| formula | symmetry | theory | result |
|---|---|---|---|
| cubic ZrW31 | Fm-3m, no. 225 | r²SCAN | cell volume (128 atoms) 2053 Å³; volume per atom 16.04 Å³ |
| MoZr2N | C2/m | PET-OMat-S (machine-learned potential) | cell volume V (Z = 2) 133.7 Å³ |